Computed values

SnGe2Br6 (P-3m1) by r2SCAN+rVV10 → number of 5s electrons per tin atom in filled states 2.0, occupied Sn 5s band center relative to the valence band maximum -4.96 eV, number of 5p electrons per tin atom in filled states 1.5, number of 4s electrons per germanium atom in filled states 2.0, occupied Ge 4s band center relative to the valence band maximum -6.34 eV, number of 4p electrons per germanium atom in filled states 1.6